DFT results

LiBeAlO3 in R3m was studied in derived from r2SCAN and from AFQMC on cohesion (with the RPA's size correction), where its cohesive energy per volume by AFQMC equals 0.762 eV/Å³.